Q: What does r²SCAN give for PtAu₂MoO₆ (space group C2/c, No. 15)?
A: The cell volume (40 atoms) is 618.0 Å³ and the volume per atom is 15.45 Å³.

Task: estimate the PBE result for KScTi₂O₆ (space group Amm2, No. 38).
Answer: cell volume 246.3 Å³, number of atoms in the cell 20 and volume per atom 12.31 Å³

Task: estimate the PBE+D3(BJ) result for MoSTe (space group R3m).
Answer: cell volume (hexagonal axes, Z = 3) 180.4 Å³ and volume per atom 20.04 Å³

Q: What does PBEsol give for La2AgGa2 (space group P4/mbm)?
A: The cell volume (10 atoms) is 238.3 Å³.

Q: What does rSCAN give for Hf₂PdIn (space group P4/mmm, No. 123)?
A: The cell volume (4 atoms) is 77.87 Å³ and the volume per atom is 19.47 Å³.

Task: estimate the r²SCAN result for YCo₄Ni (space group P6/mmm, No. 191).
Answer: cell volume 164.2 Å³ and number of atoms in the cell 12

Task: estimate the PBE result for SnSiGe₂ (space group P4̄m2, No. 115).
Answer: cell volume 102.6 Å³, number of formula units Z 1 and volume per atom 25.65 Å³

Task: estimate the r²SCAN result for NdAlH₆ (space group R3̄m, No. 166).
Answer: cell volume (hexagonal axes) 214.7 Å³ and number of atoms in the cell 24

Q: What does PBE give for AlSi₂NbO₈ (space group I4̄m2, No. 119)?
A: The cell volume is 238.6 Å³ and the number of formula units Z is 2.

Task: estimate the SevenNet-l3i5 (machine-learned potential) result for V₁₁Fe (space group Immm, No. 71).
Answer: cell volume 318.2 Å³ and number of formula units Z 2

Task: estimate the r²SCAN result for Ta₂Mo (space group P4/nmm, No. 129).
Answer: cell volume (6 atoms) 102.8 Å³

Task: estimate the r²SCAN result for RbKNiP₂ (space group Cmcm, No. 63).
Answer: cell volume 503.4 Å³ and number of formula units Z 4

Task: estimate the PET-OMat-S (machine-learned potential) result for KAlSe₂ (space group R3̄m, No. 166).
Answer: cell volume (hexagonal axes) 294.0 Å³, number of atoms in the cell 12 and volume per atom 24.50 Å³

Q: What does r2SCAN+rVV10 give for Be₂CrCl₆ (space group C2/m, No. 12)?
A: The cell volume (Z = 2) is 401.6 Å³ and the volume per atom is 22.31 Å³.

Task: estimate the r²SCAN result for SrGa₂N₂ (space group R3̄m, No. 166).
Answer: cell volume (hexagonal axes, 15 atoms) 215.5 Å³

Task: estimate the PBEsol result for YScCTe (space group P6₃mc, No. 186).
Answer: cell volume (Z = 2) 156.1 Å³

Task: estimate the r2SCAN+rVV10 result for AgInAl4Te8 (space group C2).
Answer: cell volume 893.5 Å³ and number of atoms in the cell 28

Task: estimate the r²SCAN result for SrCr₃Si (space group R3̄m, No. 166).
Answer: cell volume (hexagonal axes) 2407 Å³ and number of formula units Z 24

Task: estimate the r2SCAN+rVV10 result for chromium selenide bromide (CrSeBr) (space group I4₁md, No. 109).
Answer: cell volume 550.6 Å³ and number of atoms in the cell 24

Task: estimate the r2SCAN+U result for CaCo₂SiO₆ (space group Pm, No. 6).
Answer: cell volume (Z = 2) 183.6 Å³

Task: estimate the r2SCAN+rVV10 result for Na₂LiAsBr₆ (space group R3, No. 146).
Answer: cell volume (hexagonal axes, Z = 3) 839.7 Å³

Q: What does r²SCAN give for BeZn₄S₅ (space group I4̄m2, No. 119)?
A: The cell volume is 369.7 Å³ and the number of atoms in the cell is 20.

Q: What does r2SCAN+rVV10 give for Ba₆Au₂Zn (space group Fmmm, No. 69)?
A: The cell volume is 1479 Å³ and the number of formula units Z is 4.

Q: What does r²SCAN give for Ta₅Nb₃Mn₄In₄ (space group I4mm, No. 107)?
A: The cell volume (32 atoms) is 543.1 Å³ and the volume per atom is 16.97 Å³.

Q: What does HISS give for Lu₃N₂ (space group R3̄m, No. 166)?
A: The cell volume (hexagonal axes, 15 atoms) is 250.8 Å³.

Task: estimate the r²SCAN result for mercurous sulphate (Hg₂SO₄) (space group P2/c, No. 13).
Answer: cell volume (14 atoms) 237.0 Å³

Q: What does r²SCAN give for Cd₈Se₅STe₂ (space group F222, No. 22)?
A: The cell volume is 1540 Å³ and the number of formula units Z is 4.

Task: estimate the r²SCAN result for ZrV₄W (space group F4̄3m, No. 216).
Answer: cell volume (24 atoms) 364.2 Å³

Q: What does rev-vdW-DF2 give for Zr₄SSeTe₆ (space group P3m1, No. 156)?
A: The cell volume is 342.9 Å³ and the number of formula units Z is 1.

Task: estimate the HSE06 result for Ag₄LiI₅ (space group R3̄m, No. 166).
Answer: cell volume (hexagonal axes) 863.2 Å³ and number of atoms in the cell 30

Task: estimate the r²SCAN result for Sr₅N₂SeS (space group Cm, No. 8).
Answer: cell volume (Z = 2) 467.4 Å³

Task: estimate the HSE06 result for Ga₅P₃Se₃ (space group I2₁2₁2₁, No. 24).
Answer: cell volume (44 atoms) 991.8 Å³